Simulation summary

Calculations on Ga$_{4}$AsP$_{3}$ (space group P$\bar{4}$3m, cubic) with AMSET (on r2SCAN's bands) yield a μ$_{n}$ in the cell of 505.4 cm² V⁻¹ s⁻¹ and a μ$_{p}$ in the cell of 258.8 cm² V⁻¹ s⁻¹.